Simulation summary

crystal & space group & method & remark & result \\
\hline
ordered Ge$_{0.5}$Sn$_{0.5}$S$_{0.5}$Se$_{0.5}$ & R3m, #160 & vdW-DF-cx & - & unit cell volume (hexagonal axes) 288.5 Å³; number of atoms in the cell 12 \\
CsYIn2Br3Cl3 & P1 & MS1 & - & unit cell volume (10 atoms) 398.0 Å³ \\
Ba(OH)F·2H$_{2}$O & P4/nmm, #129 & r2SCAN+rVV10 & - & unit cell volume 207.0 Å³; number of atoms in the cell 20 \\
robinsonite (Pb$_{4}$Sb$_{6}$S$_{13}$) & - & r2SCAN+rVV10 & - & unit cell volume 2273 Å³; number of atoms in the cell 92 \\
Al1 O1 Ti3 & Pm$\bar{3}$m, #221 & r²SCAN & - & unit cell volume 69.25 Å³; number of formula units Z 1 \\
SnWO4 & I41md & r²SCAN & - & unit cell volume (24 atoms) 290.2 Å³ \\
CsRbMg4Hg4As6 & Fmmm & r²SCAN & - & unit cell volume (64 atoms) 1726 Å³ \\
Ba2 Ni1 O6 Te1 & P$\bar{3}$m1, #164 & r2SCAN+U & - & unit cell volume (10 atoms) 150.5 Å³ \\
Ba1 Hf1 O6 Sr1 V1 & F$\bar{4}$3m, #216 & MACE-MPA-0 (machine-learned potential) & - & unit cell volume 537.4 Å³; number of formula units Z 4; volume per atom 13.44 Å³ \\
Cl2 Cs2 F4 Hf1 & C2/m, #12 & r2SCAN+rVV10 & - & unit cell volume 427.3 Å³; number of atoms in the cell 18 \\
Cl3 Rb1 V1 & P6$_{3}$/mmc, #194 & HSE & not the ground state & unit cell volume 274.8 Å³; number of atoms in the cell 10 \\
zinc-blende AlP & F-43m & PBE+D4 & - & unit cell volume (8 atoms) 162.2 Å³ \\
LaPdCuGe2 & I-4m2 & r²SCAN & - & unit cell volume (10 atoms) 188.5 Å³ \\
S3 Se1 Zn4 & Pm, #6 & r²SCAN & - & unit cell volume 325.0 Å³; number of formula units Z 2; volume per atom 20.31 Å³ \\
Ir1 Zr2 & I4/mcm, #140 & r²SCAN & - & unit cell volume (Z = 4) 244.3 Å³; volume per atom 20.36 Å³ \\
LaMg2Au4In & R-3m & r²SCAN & - & unit cell volume (hexagonal axes, Z = 3) 513.6 Å³; volume per atom 21.40 Å³ \\
Co2 Ti1 Zn1 & Fm$\bar{3}$m, #225 & r²SCAN & - & unit cell volume (16 atoms) 195.4 Å³ \\
Se3 Sn5 Te2 & Immm, #71 & r²SCAN & - & unit cell volume 586.0 Å³; number of formula units Z 2; volume per atom 29.30 Å³ \\
ordered PbTe$_{0.5}$S$_{0.5}$ & P4/mmm, #123 & GGA-PBEsol & - & unit cell volume (4 atoms) 118.6 Å³ \\
rock-salt NbC & Fm$\bar{3}$m, #225 & rSCAN & - & unit cell volume 89.11 Å³; number of formula units Z 4 \\
Sn1 Te1 & Pnma, #62 & r²SCAN & - & unit cell volume 264.4 Å³; number of atoms in the cell 8 \\
Na2ZnSn & P1 & r²SCAN & - & unit cell volume 323.3 Å³; number of formula units Z 3; volume per atom 26.94 Å³ \\
Cu2 Hg1 Pb1 S3 Se1 & Cm, #8 & r²SCAN & - & unit cell volume (16 atoms) 366.9 Å³ \\
Ir3 Sn4 & R$\bar{3}$m, #166 & optPBE-vdW & - & unit cell volume (hexagonal axes) 444.9 Å³; number of formula units Z 3 \\